r2SCAN, for the best-conducting or the mean polarisation predicts that GaY$_3$O (space group Cmcm, no. 63) (remark: above a zero of ε1 at 4.34 eV that is too damped to count) has a lowest plasmon excitation energy (polarization-averaged or polarized along the best-conducting direction) of 13.54 eV. r2SCAN predicts that PdZrSi (space group Pnma, no. 62) has a formation enthalpy of -1.04 eV/atom. PET-OMat-S (machine-learned potential) gives Mo$_5$V$_2$Ta (space group I4/mmm, no. 139) a min. optical phonon freq. at Γ (imag. as negative) of 149.5 1/cm. r2SCAN+rVV10 gives NH$_7$F$_4$ (space group R3c, no. 161) a Pugh ratio (K/G) of 2.81, a longitudinal acoustic velocity of 4.37 km/s, a shear wave velocity of 2.15 km/s, an average sound velocity of 2.41 km/s, a T$_D$ of 358 K and a minimum lattice thermal conductivity of 1.2 W/m·K.